Calculated properties

Calculations on Ag$_{2}$MgGeSe$_{4}$ in I$\bar{4}$, #82 with derived from AMSET without the carriers' screening of phonons (r²SCAN's bands fitted to HSE06's, with spin-orbit coupling), and from the phonons' Boltzmann equation (r²SCAN) yield a peak figure of merit with electrons at 600 K for the lattice scaled from 300 K of 0.66.